Computed values

crystal & space group & case & theory & remark & surface formation energy [J/m^2] \\
\hline
Bi17In6AlO36 & P1 & (01-1) surface & r2SCAN meta-GGA & perhaps lowered by a distortion & 0.49 \\
Sr$_{3}$Se$_{2}$S & #71 & (010) surface, outermost layer Sr$_{3}$Se$_{2}$S, subsurface Sr$_{3}$Se$_{2}$S & r2SCAN+rVV10 & - & 0.53 \\
L12 Al$_{3}$Mg & - & (111) surface & r2SCAN meta-GGA & - & 0.85 \\
Ba$_{2}$SiS$_{4}$ & #62 & (101) surface, outermost layer 2 S, subsurface Ba and S & r2SCAN+rVV10 & - & 0.63 \\
Al$_{7}$MgSc$_{3}$Ge & #47 & (001) surface & r2SCAN meta-GGA & - & 0.90 \\
Cr$_{2}$C$_{3}$N$_{6}$ & #167 & (01$\bar{1}$2) surface, outermost layer N, subsurface C & r2SCAN meta-GGA & - & 0.72 \\
Pt$_{4}$Rh$_{4}$W & #139 & (100) surface, 8.2 Å thick film & r2SCAN meta-GGA & - & 2.54 \\
ordered Sn$_{0.25}$Ge$_{0.75}$O$_{2}$ & #71 & (010) surface & r2SCAN meta-GGA & - & 1.11 \\
InNiBa & #12 & (20$\bar{1}$) surface, outermost layer Ba, subsurface In & r2SCAN meta-GGA & - & 0.74 \\
Ir$_{2}$BaSi$_{2}$ & #14 & (100) surface, outermost layer Si, subsurface Ir & r2SCAN meta-GGA & - & 1.35 \\
Nb$_{3}$B$_{4}$ & #71 & (110) surface & r2SCAN meta-GGA & - & 2.92 \\
HfMgAs$_{2}$ & #164 & (01$\bar{1}$2) surface & r2SCAN meta-GGA & - & 0.87 \\
In$_{2}$O$_{3}$ & #46 & (312) surface & r2SCAN meta-GGA & - & 1.16 \\
In$_{3}$Mg$_{2}$Li$_{3}$ & #115 & (100) surface & r2SCAN meta-GGA & - & 0.48 \\
C$_{4}$H$_{12}$N$_{2}$O$_{10}$P$_{2}$V$_{2}$ & #14 & (011) surface, outermost layer O, subsurface H & r2SCAN+U+rVV10 & - & 0.61 \\
BF$_{12}$C$_{2}$ClO$_{2}$ & #1 & (102) surface & r2SCAN+rVV10 & - & 0.09 \\